Calculated properties

BaF$_{11}$Np$_2$ in No. 72 | r²SCAN | DOS at the Fermi level (SOC included): 0.76 per eV per atom